Simulation summary

1. HgCd2Te3 [Cmc21], interstitial Te: r²SCAN+rVV10 with HSE06 band edges transition level above valence band (+2/+1) 0.19 eV, transition level below conduction band (+2/+1) 0.88 eV, transition level above valence band (+1/0) 0.27 eV, transition level below conduction band (+1/0) 0.79 eV
2. LiMgN (lithium magnesium nitride) [Pnma]: r²SCAN electron mass (along a) 0.35 m_e, electron mass (along b) 0.38 m_e, electron mass (along c) 0.45 m_e